First-principles data

- CaMg3(CO3)4 (space group R32), interstitial Mg: r2SCAN with HSE06 band edges (remark: further charges may be stable) (2+/1+) level relative to the valence band maximum 4.34 eV, (2+/1+) level's depth below the conduction band minimum 2.69 eV, (1+/0) level relative to the valence band maximum 4.68 eV, (1+/0) level's depth below the conduction band minimum 2.36 eV
- Si2N2O (space group Cmc21), vacancy of O next to interstitial H: PBE0 (1−/2−) level relative to the valence band maximum 6.86 eV
- 3R-AlAgO<sub>2</sub>, point defect V<sub>O</sub>: HSE06 (remark: further charges may be stable) (2+/1+) level relative to the valence band maximum 1.02 eV, (2+/1+) level's depth below the conduction band minimum 1.78 eV, (1+/0) level relative to the valence band maximum 1.59 eV, (1+/0) level's depth below the conduction band minimum 1.21 eV
- A-type Dy<sub>2</sub>O<sub>3</sub>, point defect Mg<sub>Dy</sub>: DD-RSH-CAM (remark: 4f levels left out) (1+/0) level relative to the valence band maximum 1.42 eV, (1+/0) level's depth below the conduction band minimum 5.53 eV, (0/1−) level relative to the valence band maximum 1.74 eV, (0/1−) level's depth below the conduction band minimum 5.21 eV
- Cs<sub>3</sub>YP<sub>2</sub>O<sub>8</sub> (space group P2<sub>1</sub>), point defect V<sub>O</sub>, 2a position with (x, y, z) = (0.43, 0.32, 0.99): DD-RSH-CAM (remark: further charges may be stable) (2+/0) level relative to the valence band maximum 4.86 eV, (2+/0) level's depth below the conduction band minimum 3.95 eV
- CuAu-ordered Ga<sub>0.5</sub>Al<sub>0.5</sub>As, point defect Si<sub>Ga</sub>: r2SCAN with HSE06 band edges (1+/0) level relative to the valence band maximum 1.83 eV, (1+/0) level's depth below the conduction band minimum 0.02 eV
- Si, Se<sub>Si</sub>-Sb<sub>Si</sub> pair: HSE06 (2+/1+) level relative to the valence band maximum 0.02 eV, (2+/1+) level's depth below the conduction band minimum 1.12 eV, (1+/0) level relative to the valence band maximum 1.02 eV, (1+/0) level's depth below the conduction band minimum 0.12 eV
- SnSrO<sub>3</sub> (space group Imma), point defect Sn<sub>Sr</sub>: HSE06 (remark: further charges may be stable; The perfect crystal gains by a distortion that a defect or a carrier set off in another calculation, so it is probably unstable at 0 K, and these numbers are for the undistorted form) (2+/0) level relative to the valence band maximum 2.37 eV, (2+/0) level's depth below the conduction band minimum 1.10 eV
- Sm2O2(CN2) (space group P-3m1), Mg on Sm's site: r2SCAN with HSE06 band edges (remark: further charges may be stable; 4f levels left out) (0/1−) level relative to the valence band maximum 0.98 eV, (0/1−) level's depth below the conduction band minimum 4.07 eV
- Ag<sub>3</sub>LaP<sub>2</sub>S<sub>8</sub> (space group C2/c), point defect N<sub>S</sub>, frac. coords [0.14, 0.25, 0.31], Wyckoff symbol 8f: HSE06 (0/1−) level relative to the valence band maximum 0.47 eV, (0/1−) level's depth below the conduction band minimum 2.57 eV
- Ba<sub>3</sub>V<sub>2</sub>O<sub>18</sub>P<sub>4</sub> (space group P-1), point defect W<sub>V</sub>: r2SCAN with HSE06 band edges (remark: further charges may be stable) (1+/0) level relative to the valence band maximum 2.19 eV, (1+/0) level's depth below the conduction band minimum 1.02 eV
- ZnBeGe<sub>2</sub>As<sub>4</sub> (space group I-42m), point defect Li<sub>Zn</sub>: r2SCAN with HSE06 band edges (0/1−) level relative to the valence band maximum 0.02 eV, (0/1−) level's depth below the conduction band minimum 0.44 eV
- Mg2Te2O7 (space group Cm), Te vacancy: HSE06 (1+/1−) level relative to the valence band maximum 2.06 eV, (1+/1−) level's depth below the conduction band minimum 2.43 eV, (1−/2−) level relative to the valence band maximum 2.65 eV, (1−/2−) level's depth below the conduction band minimum 1.84 eV
- PdZnLa<sub>2</sub>O<sub>6</sub> (space group P2<sub>1</sub>/c), point defect La<sub>Pd</sub>: r2SCAN with HSE06 band edges (0/1−) level relative to the valence band maximum 0.63 eV, (0/1−) level's depth below the conduction band minimum 2.31 eV
- Y6MoO12 (space group R-3), Nb on Mo's site: r2SCAN with HSE06 band edges (0/1−) level relative to the valence band maximum 0.91 eV, (0/1−) level's depth below the conduction band minimum 2.73 eV
- TiBa<sub>4</sub>Sb<sub>4</sub> (space group P4<sub>2</sub>/nmc), point defect O<sub>Sb</sub>: HSE06 (1+/0) level relative to the valence band maximum 0.97 eV, (1+/0) level's depth below the conduction band minimum 0.12 eV
- C<sub>20</sub>H<sub>14</sub>O<sub>2</sub> (space group P-1), point defect F<sub>O</sub>: DD-RSH-CAM (remark: further charges may be stable) (1+/0) level relative to the valence band maximum 2.06 eV, (1+/0) level's depth below the conduction band minimum 2.89 eV
- γ-Si<sub>3</sub>N<sub>4</sub> (space group Fd-3m), point defect H<sub>i</sub>: r2SCAN with HSE06 band edges (1+/1−) level relative to the valence band maximum 2.99 eV, (1+/1−) level's depth below the conduction band minimum 1.76 eV
- Ca3ZrSi2O9 (space group P21/c), Co on Zr's site: r2SCAN with HSE06 band edges (1−/2−) level relative to the valence band maximum 3.69 eV, (1−/2−) level's depth below the conduction band minimum 2.64 eV, (2−/3−) level relative to the valence band maximum 6.27 eV
- V2O5 (space group Pnma), F on O's site, site 4c at 0.29 0.25 0.88: r2SCAN+rVV10 with HSE06 band edges (1+/0) level relative to the valence band maximum 2.58 eV, (1+/0) level's depth below the conduction band minimum 0.98 eV
- MgSiP<sub>2</sub> (space group Pna2<sub>1</sub>), point defect V<sub>Si</sub>: HSE06 (remark: further charges may be stable) (2+/0) level relative to the valence band maximum 0.74 eV, (2+/0) level's depth below the conduction band minimum 1.81 eV, (0/2−) level relative to the valence band maximum 2.19 eV, (0/2−) level's depth below the conduction band minimum 0.35 eV, (2−/4−) level relative to the valence band maximum 2.22 eV, (2−/4−) level's depth below the conduction band minimum 0.33 eV
- Tb<sub>2</sub>BaS<sub>4</sub> (space group Pnma), point defect V<sub>Ba</sub>: r2SCAN+rVV10 with HSE06 band edges (remark: 4f levels left out) (2+/0) level relative to the valence band maximum 0.35 eV, (2+/0) level's depth below the conduction band minimum 2.23 eV, (0/2−) level relative to the valence band maximum 0.60 eV, (0/2−) level's depth below the conduction band minimum 1.97 eV
- AlGaBaTe<sub>4</sub> (space group P4/nbm), point defect K<sub>Ba</sub>: r2SCAN+rVV10 with HSE06 band edges (0/1−) level relative to the valence band maximum 0.07 eV, (0/1−) level's depth below the conduction band minimum 1.59 eV
- Zr<sub>2</sub>N<sub>2</sub>Se (space group P6<sub>3</sub>/mmc), point defect V<sub>N</sub>: r2SCAN with HSE06 band edges (remark: further charges may be stable) (3+/2+) level relative to the valence band maximum 0.17 eV, (3+/2+) level's depth below the conduction band minimum 0.99 eV, (2+/1+) level relative to the valence band maximum 0.46 eV, (2+/1+) level's depth below the conduction band minimum 0.69 eV, (1+/0) level relative to the valence band maximum 1.14 eV, (1+/0) level's depth below the conduction band minimum 0.01 eV
- SnAu<sub>2</sub>BaS<sub>4</sub> (space group C222<sub>1</sub>), point defect Au<sub>Ba</sub>: HSE06 (0/1−) level relative to the valence band maximum 0.20 eV, (0/1−) level's depth below the conduction band minimum 1.27 eV
- W<sub>2</sub>CuBiO<sub>8</sub> (space group P-1), point defect H<sub>i</sub>: r2SCAN with HSE06 band edges (1+/0) level relative to the valence band maximum 1.68 eV, (1+/0) level's depth below the conduction band minimum 0.67 eV, (0/1−) level relative to the valence band maximum 1.84 eV, (0/1−) level's depth below the conduction band minimum 0.51 eV
- Ga<sub>5</sub>P<sub>3</sub>Se<sub>3</sub> (space group Pmm2), point defect P<sub>i</sub>: r2SCAN with HSE06 band edges (remark: further charges may be stable) (1+/1−) level relative to the valence band maximum 0.79 eV, (1+/1−) level's depth below the conduction band minimum 0.80 eV
- BaSO4 (space group Pnma), Na on Ba's site: HSE06 (remark: further charges may be stable) (0/1−) level relative to the valence band maximum 0.66 eV, (0/1−) level's depth below the conduction band minimum 7.46 eV
- LiAlSi2O6 (space group C2/c), N on O's site, site 8f at 0.11 0.42 0.14: DD-RSH-CAM (0/1−) level relative to the valence band maximum 4.54 eV, (0/1−) level's depth below the conduction band minimum 5.43 eV
- glassy Zr<sub>18.18</sub>Al<sub>18.18</sub>O<sub>63.64</sub> (at.%), point defect Br<sub>i</sub>, site average: HSE06 (remark: this method failed its lab check; a learned potential made the glass) (1+/0) level relative to the valence band maximum 2.24 eV, (1+/0) level's depth below the conduction band minimum 3.04 eV, (0/1−) level relative to the valence band maximum 1.60 eV, (0/1−) level's depth below the conduction band minimum 3.67 eV, (1+/1−) level relative to the valence band maximum 1.92 eV, (1+/1−) level's depth below the conduction band minimum 3.35 eV
- AlGaZnO<sub>4</sub> (space group Imma), point defect Eu<sub>Zn</sub>: r2SCAN with HSE06 band edges (1+/0) level relative to the valence band maximum 3.65 eV, (1+/0) level's depth below the conduction band minimum 1.45 eV
- HgBaSe<sub>2</sub> (space group Pmc2<sub>1</sub>), point defect La<sub>Hg</sub>, 2b site (0.5, 0.14, 0.51): HSE06 (remark: further charges may be stable) (1+/0) level relative to the valence band maximum 1.54 eV, (1+/0) level's depth below the conduction band minimum 0.02 eV